| formula | space group | case | theory | remark | result |
|---|---|---|---|---|---|
| HfNi12Zn3 | P4/mmm | - | r²SCAN | - | closest Ni–Ni contact distance 2.48 Å; minimum Ni–Zn interatomic distance 2.48 Å; minimum Hf–Ni interatomic distance 2.55 Å |
| C12H8BrClN2O4 | P-1 | - | r²SCAN+rVV10 | - | energy above the convex hull 399 meV atom⁻¹; atomisation energy per atom 5.00 eV per atom; mass density 1.90 g/cm^3 |
| AsClHg3S4 | P63mc | p-type carriers | r²SCAN+SOC | - | Seebeck coefficient α for a doping density of 1e+18/cm³ at 900 K 737 uV/K; Seebeck coefficient α for a doping density of 1e+19/cm³ at 900 K 539 uV/K; Seebeck coefficient α for a doping density of 1e+20/cm³ at 900 K 340 uV/K; Seebeck coefficient α for a doping density of 1e+21/cm³ at 900 K 139 uV/K |
| AsMgMn2O4 | C2/c | - | r²SCAN+U | - | largest magnetic moment from the spin density integrated over an atomic sphere 4.17 μB; splitting between spin-up and spin-down bands averaged over the top 1 eV of filled states 0.020 eV; mean spin-splitting energy over the first 1 eV of the unoccupied bands 0.033 eV; energy by which the best altermagnetic configuration is favored over the best non-altermagnetic one -1.5 meV per magnetic atom |
| Zn-In-Sn-Ga-O glass (cation ratio Zn:In:Sn:Ga = 30:26:23:21) | - | - | r²SCAN+rVV10 | a learned potential made the glass | ρ 6.204 g/cm^3; Young's modulus 107.235 GPa; average cation coordination number 5.082; average distance between bonded atoms 2.043 Å; formation energy relative to the pure elements -1.769 eV per atom |
| Rb2AgNbS4 | Fddd | (010) surface, 16.9 Å film | HISS+SOC | - | surface electron affinity χ 2.91 eV |
| m-O2Zr | - | fluorine in an interstitial position neighboring strontium on the zirconium site | HSE | Sr_Zr–F_i can rearrange into a lower defect | net spin magnetic moment m_s at defect charge -3 0 μB |
| CoINaO6 | P312 | - | r²SCAN | - | effective mass of holes in the a–b plane 10 m_0; m_h* (∥ c) 16 m_0 |